Computed values

formula; symmetry; theory; result
hexagonal CrHfN2; P-6m2; DFT-PBE; "unit cell volume (4 atoms) 40.41 Å³; volume per atom 10.10 Å³"
monoclinic K2PuS6Y2; C2/m; r2SCAN+rVV10; unit cell volume (22 atoms) 610.5 Å³
monoclinic AlB6N4P3; Cm; GFN1-xTB (tight binding); unit cell volume (28 atoms) 264.6 Å³
orthorhombic BiI4Tl; Cmmm; PET-OMAD-S (machine-learned potential); unit cell volume (Z = 2) 554.4 Å³
trigonal Cd3SeTe2; P3m1; DFT-PBEsol; "unit cell volume 385.0 Å³; number of formula units Z 2; volume per atom 32.08 Å³"
VAu5Ag2; I4/mmm; DFT (LDA); unit cell volume (Z = 2) 257.2 Å³
monoclinic Co3Ni2Si5; C2/m; MACE-MPA-0 (machine-learned potential); "unit cell volume (Z = 2) 214.2 Å³; volume per atom 10.71 Å³"
monoclinic BaCd2Cs2O4; C2/m; DFT (r2SCAN); "unit cell volume (18 atoms) 407.2 Å³; volume per atom 22.62 Å³"
orthorhombic CaTe3; Aea2; DFT-PBEsol; unit cell volume (Z = 4) 505.7 Å³
ZnLiAl; P4mm; DFT-PBEsol; "unit cell volume 49.92 Å³; number of formula units Z 1; volume per atom 16.64 Å³"
monoclinic GaInN4ScY; P2/m; DFT-PBEsol; "unit cell volume (Z = 1) 96.49 Å³; volume per atom 12.06 Å³"
tetragonal BaSbSc; P4/nmm; WC; "unit cell volume 193.7 Å³; number of formula units Z 2"
trigonal Ge2SiTa; P3m1; DFT-PBE; unit cell volume (Z = 1) 93.99 Å³
tetragonal GeO8Si2Zr; I-4m2; DFT-PBE; unit cell volume (Z = 2) 252.3 Å³
monoclinic HfMo2Se6; C2/m; r2SCAN+rVV10; "unit cell volume (18 atoms) 405.7 Å³; volume per atom 22.54 Å³"
rhombohedral GaLa2Se; R-3m; r2SCAN+SOC; unit cell volume (hexagonal axes, 12 atoms) 360.6 Å³
tetragonal InPd4SbSn2; I4/mmm; r2SCAN+rVV10; "unit cell volume 325.6 Å³; number of formula units Z 2; volume per atom 20.35 Å³"
Li3GaN2; I41/amd; PET-OMat-S+D3(BJ) (machine-learned potential); "unit cell volume (Z = 8) 525.3 Å³; volume per atom 10.94 Å³"
monoclinic ClHMgO; P21/m; r2SCAN+D3; "unit cell volume (Z = 2) 110.5 Å³; volume per atom 13.81 Å³"
rock-salt SbSc; Fm-3m; DFT-PBE; unit cell volume (Z = 4) 203.1 Å³
BAl6N6Sb; R3m; DFT (r2SCAN); "unit cell volume (hexagonal axes, 42 atoms) 502.7 Å³; volume per atom 11.97 Å³"
PbCaRu2O6; I-42m; DFT-PBE; "unit cell volume 243.4 Å³; number of formula units Z 2; volume per atom 12.17 Å³"
tetragonal Ag3Ni; I4/mmm; hybrid DFT (HSE06); "unit cell volume 126.5 Å³; number of formula units Z 2; volume per atom 15.81 Å³"
monoclinic BaClS; C2/m; DFT (r2SCAN); unit cell volume (Z = 4) 356.2 Å³